{"formula": "tetragonal PtSe", "sg": "P4₂/m", "xc": "HSE06", "V/N [Å3/atom]": 19.7}
{"formula": "monoclinic Cs₂CeBi₂Se₆", "sg": "C2/m", "xc": "r²SCAN+rVV10", "V/N [Å3/atom]": 35.8}
{"formula": "trigonal CsRbTeF₆", "sg": "P3", "case": "+0.5% biaxial strain in the (0001) plane", "xc": "vdW-DF3-opt1", "V/N [Å3/atom]": 18.4}
{"formula": "monoclinic La₂N₂S", "sg": "C2/c", "xc": "r2SCAN", "V/N [Å3/atom]": 19.1}
{"formula": "Cd5ZnO6", "sg": "C2/m", "xc": "r2SCAN", "V/N [Å3/atom]": 12.5}
{"formula": "monoclinic Pr₂NF₃", "sg": "C2/m", "xc": "r2SCAN", "V/N [Å3/atom]": 16.1}
{"formula": "Sr2ZrPbO6", "sg": "Pm", "xc": "HSE06", "V/N [Å3/atom]": 19.0}
{"formula": "hexagonal TaSnSe₂", "sg": "P6₃/mmc", "xc": "r2SCAN", "V/N [Å3/atom]": 23.6}
{"formula": "hexagonal TaWMo₂Se₈", "sg": "P6̄m2", "case": "-3% biaxial strain in the (0001) plane", "xc": "r²SCAN+rVV10", "V/N [Å3/atom]": 20.1}
{"formula": "rhombohedral Y₇LuC₃N", "sg": "R3m", "xc": "r²SCAN+SOC", "V/N [Å3/atom]": 22.2}
{"formula": "trigonal BaIrPtO₆", "sg": "P312", "case": "+0.5% biaxial strain in the (0001) plane", "xc": "LDA", "remark": "doubtful", "V/N [Å3/atom]": 14.5}
{"formula": "rhombohedral Ba₆Pd₅O₁₅", "sg": "R32", "xc": "PBEsol", "V/N [Å3/atom]": 14.9}